{"compound": "CaRh3GaGe", "space_group": "No. 187", "method": "r2SCAN meta-GGA", "elastic tensor component C11 [GPa]": 217, "elastic tensor component C12 [GPa]": 74.2, "elastic tensor component C13 [GPa]": 119, "elastic tensor component C33 [GPa]": 285, "elastic tensor component C44 [GPa]": 83.6}
{"compound": "Ag2Cr2O7", "space_group": "No. 12", "method": "r2SCAN meta-GGA", "elastic tensor component C11 [GPa]": 92.5, "elastic tensor component C12 [GPa]": 34.6, "elastic tensor component C13 [GPa]": 44.2, "elastic tensor component C22 [GPa]": 70.2, "elastic tensor component C23 [GPa]": 55.4, "elastic tensor component C33 [GPa]": 70.6}